hexagonal gallium telluride (-1.2% strain applied along the [1-100] axis) was studied in rVV10, where its lowest Γ-point phonon frequency excluding acoustic modes (imaginary reported as negative) equals 16.62 cm^-1. Within GFN1-xTB (tight binding), WMoS2Se2 in P-6m2 (remark: doubtful: it relaxed to a cell whose proportions differ from the given one's by over 8%) is found to have a lowest Γ-point phonon frequency excluding acoustic modes (imaginary reported as negative) of 20.17 cm^-1. Within r²SCAN+rVV10, β-KrF2 in P42/mnm (at 1 GPa) is found to have a lowest Γ-point phonon frequency excluding acoustic modes (imaginary reported as negative) of 35.78 cm^-1. Within HSE06, Sr4Ta2O9 in P6_3/m is found to have a lowest Γ-point phonon frequency excluding acoustic modes (imaginary reported as negative) of 31.12 cm^-1. Rb4HClBr2 in P2/m (-3% uniaxial strain along [001]) was studied in SOGGA, where its lowest Γ-point phonon frequency excluding acoustic modes (imaginary reported as negative) equals 32.78 cm^-1. Within HSE06, Bi2Sb4O8S in P-1 is found to have a lowest Γ-point phonon frequency excluding acoustic modes (imaginary reported as negative) of 13.34 cm^-1. CaPd2Sn in R-3m (+4.5% strain applied along the [1-100] axis) was studied in HSE06, where its lowest Γ-point phonon frequency excluding acoustic modes (imaginary reported as negative) equals 76.79 cm^-1. Within PBEsol, CdCN2 (cadmium cyanamide) in I-42d (+0.75% biaxial strain parallel to (100)) is found to have a lowest Γ-point phonon frequency excluding acoustic modes (imaginary reported as negative) of 29.93 cm^-1. Within PET-MAD-S 1.6 (machine-learned potential), Na2SrSbF in P4/mmm is found to have a lowest Γ-point phonon frequency excluding acoustic modes (imaginary reported as negative) of 83.21 cm^-1. InGaBi2S2 in Cm was studied in SevenNet-0+D3(BJ) (machine-learned potential), where its lowest Γ-point phonon frequency excluding acoustic modes (imaginary reported as negative) equals 23.59 cm^-1. Ni4Ga3Ge in P4/mmm was studied in r2SCAN, where its lowest Γ-point phonon frequency excluding acoustic modes (imaginary reported as negative) equals 61.85 cm^-1. hcp cadmium (at 3 GPa) was studied in PBEsol, where its lowest Γ-point phonon frequency excluding acoustic modes (imaginary reported as negative) equals 43.49 cm^-1, its e-ph resistivity at 300 K (I ∥ ab) equals 5.959 μΩ·cm, its 300 K lattice-scattering resistivity along c equals 7.872 μΩ·cm, its e-ph coupling constant equals 0.380 and its 300 K electron mean free path equals 19.28 nm. As measured, Cd (P63/mmc) at ambient pressure has a resistivity of 6.8 μΩ cm (in the basal plane, 298 K). As measured, Cd (hcp, P63/mmc) at ambient pressure has an electron–phonon coupling constant of 0.38. As measured, Cd (hexagonal, P63/mmc) at ambient pressure has a resistivity of 7.79 μΩ cm (single crystal, along c, 273 K). Ti3ZnAl2 in Cmmm was studied in HSE12s, where its lowest Γ-point phonon frequency excluding acoustic modes (imaginary reported as negative) equals 165.0 cm^-1. Within PBEsol, CrMo in Fd-3m is found to have a lowest Γ-point phonon frequency excluding acoustic modes (imaginary reported as negative) of 199.0 cm^-1. RhPd in I4_1/amd was studied in r2SCAN, where its lowest Γ-point phonon frequency excluding acoustic modes (imaginary reported as negative) equals 151.2 cm^-1. Within r²SCAN+D3(BJ), SiSSe in Ima2 is found to have a lowest Γ-point phonon frequency excluding acoustic modes (imaginary reported as negative) of 63.87 cm^-1.